DFT results

ScAl3B8 (P6/mmm) by GGA-PBEsol => volume of the conventional unit cell 104.6 Å³, number of atoms in the cell 12
ZrSSe (P-3m1) by PET-MAD-S 1.6+D3(BJ) (machine-learned potential) => volume of the conventional unit cell (Z = 2) 144.2 Å³
KCa<sub>2</sub>Cd<sub>2</sub>As<sub>3</sub> (R-3m) by DFT-LDA => volume of the conventional unit cell (hexagonal axes) 650.9 Å³, number of atoms in the cell 24, volume per atom 27.12 Å³
ZrPtPd<sub>2</sub> (Cmcm) by EAM (force field) => volume of the conventional unit cell (16 atoms) 276.5 Å³, volume per atom 17.28 Å³
Ca<sub>3</sub>Ag<sub>3</sub>PBi<sub>2</sub> (P-6) by PET-OMat-S (machine-learned potential) => volume of the conventional unit cell (9 atoms) 222.6 Å³
KBeScF<sub>6</sub> (P2<sub>1</sub>/m) by r²SCAN => volume of the conventional unit cell 211.7 Å³, number of atoms in the cell 18, volume per atom 11.76 Å³
Na<sub>2</sub>RaP<sub>2</sub> (I4/mmm) by r²SCAN+rVV10 => volume of the conventional unit cell 253.4 Å³, number of atoms in the cell 10
RbLiZnO<sub>2</sub> (C2/m) by GGA-PBEsol => volume of the conventional unit cell 269.5 Å³, number of formula units Z 4